At the r²SCAN with the RPA's correction level, the neutral Pt vacancy in LaPt$_{5}$ in P6/mmm shows a RPA-corrected E$_{f}$(V_Pt) of 1.24 eV.